[r2SCAN+rVV10] CuIn5Te8 (space group C2), (112) surface (remark: may be polar): surface formation energy = 0.54 J/m^2